Simulation summary

compound; space group; functional; r2SCAN Sommerfeld coefficient [mJ/(mol K²)]
MgZnGa2; Pnma; r2SCAN with the coupling to phonons; 3.45
Er2Ir3Sn5; Cmc21, #36; r2SCAN with the coupling to phonons; 13.62